First-principles data

At the HISS+SOC level, IrSn2 (space group Fm-3m, #225) shows a cell volume of 250.9 Å³ and a number of formula units Z of 4. According to r2SCAN, MoNbSi (space group P3m1, #156) has a cell volume of 49.78 Å³, a number of atoms in the cell of 3 and a volume per atom of 16.59 Å³. At the LDA level, BiSb (space group R3m) shows a cell volume (hexagonal axes) of 189.8 Å³ and a number of formula units Z of 3. At the MACE-MPA-0 (machine-learned potential) level, NbIr2 (space group I41/amd) shows a cell volume (Z = 8) of 373.4 Å³ and a volume per atom of 15.56 Å³. According to r2SCAN, CuK2LiO4Pb (space group Cm, #8) has a cell volume of 261.3 Å³ and a number of atoms in the cell of 18. According to r2SCAN+rVV10, O6ScY3 (space group R-3, #148) has a cell volume (hexagonal axes, Z = 6) of 840.0 Å³. At the HSE06 level, FHf2InN4Na2 (space group R-3m, #166) shows a cell volume (hexagonal axes) of 377.1 Å³, a number of formula units Z of 3 and a volume per atom of 12.57 Å³. According to r2SCAN, Cu2O5Ru2 (space group P2_1, #4) has a cell volume (Z = 8) of 780.5 Å³. According to PET-MAD-S 1.6 (machine-learned potential), As2CdRbY (space group Cmc2_1, #36) has a cell volume of 552.0 Å³, a number of atoms in the cell of 20 and a volume per atom of 27.60 Å³. According to r2SCAN, Pt2Zr2O (space group P4/mmm) has a cell volume of 79.74 Å³ and a number of formula units Z of 1. At the r2SCAN level, CuSe2Y (space group C2/m, #12) shows a cell volume of 370.7 Å³ and a number of formula units Z of 4. According to AM05, As2Sr (space group P2_1/m, #11) has a cell volume of 152.4 Å³, a number of formula units Z of 2 and a volume per atom of 25.40 Å³. At the HSE06+D3 level, Hg2PbS2Se (space group C2, #5) shows a cell volume (12 atoms) of 297.8 Å³. According to SevenNet-l3i5 (machine-learned potential), In2O3 (space group P6_3/mmc, #194) has a cell volume of 140.0 Å³ and a number of atoms in the cell of 10. At the BEEF-vdW level, Al2As3PSr3 (space group C2, #5) shows a cell volume (36 atoms) of 976.1 Å³. According to r2SCAN, Mo2O6Sr (space group Fm-3m, #225) has a cell volume of 465.5 Å³ and a number of atoms in the cell of 36. At the MACE-MPA-0 (machine-learned potential) level, CIn2NTi4 (space group P-3m1, #164) shows a cell volume of 119.4 Å³ and a number of formula units Z of 1. At the B3LYP level, K2O5Si2 (space group Cc, #9) (remark: it relaxed far from the starting structure) shows a cell volume of 1732 Å³, a number of formula units Z of 12 and a volume per atom of 16.04 Å³. According to SevenNet-l3i5 (machine-learned potential), BaO6SrZr2 (space group P4/mmm, #123) has a cell volume of 150.9 Å³, a number of atoms in the cell of 10 and a volume per atom of 15.09 Å³. At the r2SCAN level, Au3Rh2Zn4 (space group P-3m1, #164) shows a cell volume of 132.7 Å³ and a number of atoms in the cell of 9. At the r2SCAN level, Pb2Hg4CdF10 (space group I4/mmm) shows a cell volume (Z = 2) of 571.2 Å³. At the PBE level, Al2Ga3Sb5 (space group R3m, #160) shows a cell volume (hexagonal axes) of 903.3 Å³ and a number of formula units Z of 3. According to HSE06, GdO3Sc (space group Pnma, #62) has a cell volume (Z = 4) of 250.0 Å³ and a volume per atom of 12.50 Å³. At the r2SCAN level, C40 CrSi2 shows a cell volume (Z = 3) of 104.2 Å³ and a volume per atom of 11.58 Å³. According to PBEsol, Cd3SeTe3Zn (space group P3m1, #156) has a cell volume of 248.9 Å³ and a number of atoms in the cell of 8. According to mBEEF, CoIn4Ir (space group I422, #97) has a cell volume of 240.2 Å³ and a number of atoms in the cell of 12. At the PBEsol level, OTeZr (space group I-4m2, #119) shows a cell volume (12 atoms) of 258.5 Å³. According to PBEsol, Ba4HfSnPb2O12 (space group P4/mmm) has a cell volume of 299.2 Å³ and a number of atoms in the cell of 20. According to optPBE-vdW, Sn2SiGe3 (space group P3m1) has a cell volume (Z = 1) of 165.2 Å³. At the PET-MAD-S 1.6 (machine-learned potential) level, Al3B2N6Y (space group P3m1, #156) shows a cell volume of 119.9 Å³, a number of formula units Z of 1 and a volume per atom of 9.993 Å³. According to HSEsol, NiPtSb2 (space group P-3m1) has a cell volume (4 atoms) of 72.78 Å³. According to PET-MAD-S 1.6 (machine-learned potential), Ca4PSn (space group P4/mmm, #123) has a cell volume of 186.5 Å³ and a number of formula units Z of 1.